{"formula": "h-BN", "sg": "P63/mmc, #194", "case": "B-site vacancy", "xc": "r2SCAN+rVV10 with HSE06 band edges", "remark": "The perfect crystal gains by a distortion that a defect or a carrier set off in another calculation, so it is probably unstable at 0 K, and these numbers are for the undistorted form", "E_ZPL (electron capture, initial charge 0) [eV]": 3.25, "mean phonon energy ħω for electron capture at q = 0 [meV]": 129, "free-to-bound emission peak (radiative electron capture, initial q = 0) [eV]": 2.79}
{"formula": "orthorhombic Zr3CSb", "sg": "Cmcm, #63", "xc": "r²SCAN", "volume [Å³ per atom]": 18.8}
{"formula": "orthorhombic ordered Ta0.25Nb0.75Mo", "sg": "Pmmm, #47", "xc": "r²SCAN", "lattice parameter a [Å]": 3.220, "lattice constant b [Å]": 4.546, "length of lattice vector c [Å]": 9.106}
{"formula": "orthorhombic AlCo4Sc3", "sg": "Pmmm, #47", "xc": "r²SCAN", "ΔHf [eV atom⁻¹]": -0.31}
{"formula": "trigonal BaMnP2O8", "sg": "P-3, #147", "case": "300 K", "xc": "r2SCAN+U", "cubic anharmonicity of the forces at classical thermal amplitudes as a percentage of the harmonic term": 14, "four-phonon scattering as a percentage of all scattering of heat-carrying phonons": 11, "percent of lattice heat conduction due to interband phonon tunneling": 6}
{"formula": "orthorhombic Eu2Te5", "sg": "Cmcm, #63", "xc": "r2SCAN+rVV10", "Wulff shape elongation": 1.01, "Wulff shape flatness": 2.79, "largest {hkl} Wulff area fraction [%]": 56, "weighted surface energy of the Wulff shape [J m⁻²]": 0.34, "5 nm particle formation energy [eV atom⁻¹]": -1.027, "Wulff shape sphericity Ψ": 0.77}
{"formula": "monoclinic LaCN2Br", "sg": "P21/m, #11", "xc": "r²SCAN", "shortest C–N bond length [Å]": 1.21, "shortest La–N bond length [Å]": 2.58, "shortest C–Br bond length [Å]": 3.18}
{"formula": "SrCuSeF", "sg": "P4/nmm", "xc": "r²SCAN", "shortest Sr–F bond length [Å]": 2.47, "shortest Cu–Se bond length [Å]": 2.51}
{"formula": "monoclinic Pb2SrO2I2", "sg": "C2/m, #12", "xc": "optB88-vdW", "lowest optical phonon frequency at Γ (imaginary shown as negative) [cm⁻¹]": 33.42}
{"formula": "AlF3(11-20) [R-3c] on WSe2 monolayer", "xc": "r2SCAN+rVV10", "remark": "this method missed its lab check", "out-of-plane electronic dielectric constant of the film": 1.98}
{"formula": "tetragonal AgSr8(100) slab", "sg": "I4/mmm, #139", "case": "6.8-Å-thick slab", "xc": "r2SCAN+SOC", "E_vac − EF [eV]": 2.70}
{"formula": "trigonal K2PtP2O8", "sg": "P-3, #147", "xc": "r²SCAN", "CBM effective mass [m0]": 20.00}
{"formula": "tetragonal Fe2Ba3O5Te", "sg": "P4/mmm, #123", "case": "300 K", "xc": "r²SCAN", "lattice thermal conductivity κL [W/m-K]": 2.7, "isotope-pure lattice thermal conductivity (LTC) [W/m-K]": 2.7, "phonon thermal conductivity κph in grains of size 100 nm [W/m-K]": 2.2, "thermal diffusivity due to phonons [mm²/s]": 1.3, "volumetric heat capacity at constant volume [MJ/(m³ K)]": 2.04, "heat-capacity-weighted phonon–phonon linewidth in per cent of frequency": 6.6}
{"formula": "tetragonal Pd2IrMg3", "sg": "P4/mmm, #123", "xc": "r²SCAN", "remark": "metallic, and in good metals electrons carry most of the heat", "B/G": 2.34, "vl [km s⁻¹]": 4.67, "transverse acoustic velocity [km s⁻¹]": 2.44, "average sound velocity [km s⁻¹]": 2.73, "θD [K]": 327, "minimum lattice thermal conductivity [W/m-K]": 0.86}
{"formula": "vertical WTe2/PbI2 heterostructure of monolayers", "xc": "r2SCAN+rVV10", "Eb [meV/Å^2]": 11.7, "interfacial distance [Å]": 3.87, "interfacial dipole [eV]": 0.0174}
{"formula": "rhombohedral ZnCu2O4", "sg": "R3m, #160", "xc": "HSE06", "calculated band gap Eg [eV]": 0.53}
{"formula": "orthorhombic Ga2CaO4", "sg": "Pna21, #33", "case": "free carriers (electrons)", "xc": "HSE06 with spin–orbit coupling", "Seebeck coefficient S at room temperature and doping concentration 1e+18 cm⁻³ [μV/K]": -367, "Seebeck coefficient S at room temperature and doping concentration 1e+19 cm⁻³ [μV/K]": -180, "Seebeck coefficient S at room temperature and doping concentration 1e+20 cm⁻³ [μV/K]": -53}
{"formula": "SrCu2Ga", "sg": "C2/m", "xc": "WC", "density of states within about 0.2 eV of the Fermi energy [states/eV per atom]": 0.476, "mean magnitude of the group velocity on the Fermi surface [10⁵ m/s]": 6.265}
{"formula": "orthorhombic NbO2I", "sg": "Pnma, #62", "xc": "r2SCAN+D4", "total magnetic moment per atom [Bohr magnetons per atom]": 0.00}
{"formula": "monoclinic KZn4B3O9", "sg": "P2/c, #13", "xc": "PBEsol", "ΔHf [eV atom⁻¹]": -1.98}
{"formula": "triclinic TeO2", "sg": "P-1, #2", "case": "free carriers (electrons)", "xc": "r2SCAN with spin–orbit coupling", "maximum power factor divided by relaxation time at room temperature [×10¹⁰ W/(m K² s)]": 13, "maximum power factor divided by relaxation time at 600 K [×10¹⁰ W/(m K² s)]": 29, "maximum power factor divided by relaxation time at 900 K [×10¹⁰ W/(m K² s)]": 37}
{"formula": "orthorhombic CuHoCaSe2S", "sg": "Cmcm, #63", "xc": "r²SCAN", "remark": "4f levels left out", "E_hull [meV/atom]": 0.0, "crystallographic density Dx [g/cc]": 5.81}
{"formula": "orthorhombic Ga4Ag5Ba2", "sg": "Fmmm, #69", "xc": "r²SCAN", "shortest Ag–Ga bond length [Å]": 2.63, "shortest Ba–Ga bond length [Å]": 3.44}
{"formula": "tetragonal FeSr2O3Cl", "sg": "P4/nmm, #129", "case": "600 K", "xc": "r2SCAN+U", "median vg (heat carriers, highest-κ direction) [km s⁻¹]": 2.4, "median τ of heat-carrying phonons along the κ_max direction [ps]": 2.7}